GaIn2TeSe2 (space group No. 156) was studied in PET-OMat-S+D3(BJ) (machine-learned potential), where its elastic constant C44 equals 10.04 GPa and its Poisson's ratio (Hill average) equals 0.272. Fe2ScSbS5 (space group P21/m) was studied in r2SCAN+rVV10, where its volume equals 20 Å³/atom. Within DFT-HSE06, C14H12Ag2N8S2 (space group Aea2) is found to have a computed band gap of 2.5 eV. Within DFT-r2SCAN, GdSO3F (space group No. 11) is found to have a Curie Weiss temperature of -1.0 K. Hf3Ti3Sn (space group P63/m) was studied in DFT-r2SCAN, where its quadrupole coupling size (Ti) equals 3.25 MHz, its highest NQR line (Ti) equals 0.627 MHz, its field gradient Vzz (Sn) equals -1.27 ×10²¹ V/m² and its field gradient's asymmetry (Sn) equals 0.03. Within r2SCAN+U and HSE06, Na6MnO4 (space group P63mc) (remark: signs depend on the cell's orientation) is found to have a piezoelectric stress coefficient (e15) of 0.15 C/m², a piezoelectric stress coefficient (e31) of 0.14 C/m² and a piezoelectric stress coefficient (e33) of -0.32 C/m². Within DFT (LDA), Ir3Ti2La (space group No. 123) (remark: doubtful: it includes the strain energy of another functional's geometry) is found to have a formation energy of -0.7 eV/atom. C10H6CrO5 (space group No. 2) was studied in r2SCAN+SOC, where its valence spin splitting equals 0.00 meV, its valence spin splitting coefficient α equals 0.00 eV Å, its conduction spin splitting equals 0.00 meV and its conduction spin splitting coefficient α equals 0.00 eV Å.